Calculated properties

## Ti3Rh4Ga (space group Pmma, no. 51)
DFT (r2SCAN) results
ωp: 3.20 eV
Fermi-surface rms average of vF: 2.77 ×10⁵ m/s
ρλ: 14.0 ×10⁻¹⁶ Ω m²
minimum unscreened plasma frequency: 1.99 eV
highest plasma frequency ωp in any direction: 3.80 eV
product of resistivity and electron mean free path along the most favourable axis: 10.2 ×10⁻¹⁶ Ω m²

## Ti5TaRu6 (space group Immm, no. 71)
DFT (r2SCAN) results
interband contribution to ε2 at 3 eV: 29
interband contribution to ε2 at 5 eV: 16

## FrLuO2 (space group P6_3/mmc, no. 194)
PET-MAD-S 1.6 (machine-learned potential) results
elastic stiffness coefficient c44: 21.68 GPa
ν (Hill average): 0.307
longitudinal acoustic velocity (polycrystalline average): 4.116 km/s
transverse acoustic velocity vT in polycrystalline form: 2.174 km/s
θD from elastic constants: 272.1 K

## ThCo2Ge2 (space group I4/mmm, no. 139), spin-unpolarized
DFT (r2SCAN) results
mass density: 10.00 g/cm3
cohesive energy Ec: 5.12 eV atom⁻¹
electronic density of states at the Fermi level N(EF): 1.019 per eV per atom

## CaCePa2O8 (space group I-4m2, no. 119)
DFT (r2SCAN) results
hydrostatic pressure coefficient of the energy gap: 27.9 meV/GPa
calculated band gap volume deformation potential: -5.47 eV
calculated direct band gap deformation potential ∂Eg,dir/∂ln V: -5.47 eV
hydrostatic bulk modulus: 196 GPa

## Ca2In3 (space group Fdd2)
DFT (r2SCAN) results
spectral width of the hyperbolic regime: 0.00 eV
average imaginary part of the interband relative permittivity (800–2500 nm): 46

## Mn4Co2GeSi (space group P-4m2, no. 115)
DFT (r2SCAN) results
real part ε1 of the complex permittivity for 633 nm light: 6.9
ε2 at 633 nm: 29

## Sr3GeO (space group Pnma), O on Ge's site
r2SCAN+rVV10 with HSE06 band edges results
remark: further charges may be stable
charge-state transition level (+1/0) referenced to the VBM: 0.32 eV
charge-state transition level (+1/0) under the CBM: 0.41 eV